[r²SCAN+rVV10 shifted to the HSE06 gap] monoclinic AgPuBr4 (C2/m): threshold energy for direct absorption of 1 per micrometer = 3.20 eV, calculated absorption edge offset above Eg = 0.40 eV, threshold energy for direct absorption of 10 per micrometer = 5.18 eV, α at 589 nm (direct transitions only) = 0.00 per μm, ideal solar conversion efficiency of a 0.5 micron thick PV cell without phonon-assisted absorption = 2.9 %
[r²SCAN+rVV10] Ba2CdAs2 (Cmc21): magnetic moment per atom = 0.00 μ_B/atom
[HSE06] PdPt3Se8 (R-3): D(E) averaged from about 0.4 eV below to about 0.4 eV above EF = 0.431 states/eV per atom
[r²SCAN] orthorhombic PtAl4Ge5 (Cmcm), treated as non-magnetic: calculated bandgap energy = 0.00 eV